Simulation summary

crystal & symmetry & case & method & remark & result & experimental value \\
\hline
KCu4As2 & R-3m & - & rev-vdW-DF2 & - & density 5.86 g/cm³; energy above competing phases -10 meV/atom; states at Fermi level 0.30 per eV per atom & - \\
amorphous AsTe (atomic ratio As:Te = 48:52) & - & - & r²SCAN+rVV10 & a learned potential made the glass; this method failed its lab check; its conductivities tend to be low & Allen-Feldman thermal conductivity (600 K) 0.133 W/(m K) & - \\
orthorhombic Ba8Sn4S15 & Pca21, no. 29 & - & PBE0 & - & lattice constant a 28.876 Å; lattice constant b 8.630 Å; lattice constant c 25.511 Å & - \\
trigonal TiS2(0001) on top of InSe(0001) (P-6m2) & - & - & r²SCAN+rVV10 with HSE06 band edges & - & valence offset (film less substrate) -0.27 eV; conduction offset (film less substrate) -0.76 eV & - \\
tetragonal VNbWRu3 & P4mm, no. 99 & under biaxial strain of +0.8% in the (001) plane & DFT (r2SCAN) & - & density of states within about 0.2 eV of the Fermi level 0.860 states/eV per atom; energy relative to the unstrained cell 1.779 meV/atom; mean in-plane stress, positive in tension 2.601 GPa & - \\
MnP-type zirconium monotelluride & - & - & PBEsol + SOC & - & plasma energy 2.2 eV; root mean square Fermi speed 0.31 ×10⁶ m/s; states of both spins at Fermi level 0.44 per eV per atom; electron phonon coupling lambda 0.29; transport electron phonon coupling 0.30; phonon energy below which half of the transport coupling lies 15 meV & - \\
CaNiCuZn & R3m & - & DFT (r2SCAN) & - & resistivity times mean free path along worst axis 23.5 ×10⁻¹⁶ Ω m² & - \\
cubic NiCd(111) surface & Fd-3m, no. 227 & - & DFT (r2SCAN) & - & work function 3.98 eV & - \\
monoclinic Sb4TeSe5 & P21/m, no. 11 & - & r²SCAN+rVV10 & - & energy of formation -0.25 eV/atom & - \\
orthorhombic Y2NiIrZn & Imm2, no. 44 & - & DFT (r2SCAN) & - & nearest neighbours (Ni–Zn) 2.51 Å; nearest neighbours (Ni–Ir) 2.57 Å; nearest neighbours (Y–Ni) 2.84 Å & - \\
tetragonal LaTiPd6 & P4/mmm, no. 123 & - & DFT (r2SCAN) & - & quadrupole coupling size (Ti) 6.15 MHz; highest NQR line (Ti) 1.32 MHz & - \\
tetragonal BaSeS2 & P-421m, no. 113 & - & r²SCAN+rVV10 and r²SCAN & - & largest shear thickness coupling k2 1.2 %; largest clamped film e31f 0.30 C/m²; largest harvesting figure 0.85 GPa & - \\
monoclinic NaLi2TaO4 & C2/m, no. 12 & - & DFT (r2SCAN) & - & highest zone-centre vibration of the computed cell 735.4 cm⁻¹ & - \\
C4H13NO6P2Zn & P-1 & - & r²SCAN+rVV10 & - & quadrupole coupling size (Zn) 10.5 MHz; highest NQR line (Zn) 2.88 MHz & - \\
double perovskite La2MgZrO6 & - & - & DFT (r2SCAN) & - & electron mass (along b) 2.0 m_e; electron mass (at 9° from c) 3.6 m_e; electron mass (at 9° from the normal to the bc plane) 13 m_e & - \\
monoclinic Ba3Ga2Sn7 & P2/m, no. 10 & - & DFT (r2SCAN) & - & electrons per atom (filled shells, Sn 5s) 1.6; band centre from the Fermi level (filled shells, Sn 5s) -7.07 eV; electrons per atom (filled shells, Sn 5p) 2.8; band centre from the Fermi level (filled shells, Sn 5p) -2.56 eV & - \\
MnH2P2O7 & C2/c & - & r²SCAN+U & - & electrons per atom (filled shells, O 2p) 5.1; band centre from the valence band top (filled shells, O 2p) -4.38 eV & - \\
IrPd4Al5 & P4/mmm & - & DFT (r2SCAN) & - & volume 14.0 Å³/atom & - \\
AgCd2GaS4 & I-42m & F on S's site, in the growth that favours it most & r²SCAN with HSE06 band edges & - & formation energy with Fermi level in mid gap 0.99 eV & - \\
YScPdPt & Amm2 & - & DFT (r2SCAN) & - & electrons per atom (filled shells, Y 4d) 2.1; band centre from the Fermi level (filled shells, Y 4d) -2.68 eV; electrons per atom (filled shells, Sc 3d) 1.6; band centre from the Fermi level (filled shells, Sc 3d) -2.15 eV; electrons per atom (filled shells, Pd 4d) 9.3; band centre from the Fermi level (filled shells, Pd 4d) -3.46 eV & - \\
zinc-blende boron nitride & - & He hopping between interstitial positions, charge state 0 & RPA+ on r²SCAN's orbitals & this method missed its lab check & migration barrier (in all three dimensions) 2.39 eV & - \\
1T-niobium ditelluride & - & - & r²SCAN+rVV10 & - & density 7.09 g/cm³; energy above competing phases 33 meV/atom; cohesive energy 4.44 eV/atom; states at Fermi level 0.57 per eV per atom & NbTe2 (C2/m): density 7.6 g/cm³ \\
La2RuIrP2O2 & P-4m2 & - & DFT (r2SCAN) & - & width of hyperbolic range 0.50 eV; mean interband ε2 from 800 to 2500 nm 2.1 & - \\
orthorhombic YZrIn2 & Pmmm, no. 47 & - & DFT (r2SCAN) & - & energy of formation -0.48 eV/atom & - \\